SnHf2C MAX phase | PBEsol + SOC | resistivity at 300 K (a) 13 μΩ cm | resistivity at 300 K (c) 29 μΩ cm
Au2Pd7Ca3 [R-3m, rhombohedral] | r2SCAN meta-GGA | states at the Fermi level per eV per atom of its element (Ca 3d) 0.11 | states at the Fermi level per eV per atom of its element (Pd 4d) 0.52 | states at the Fermi level per eV per atom of its element (Au 5d) 0.086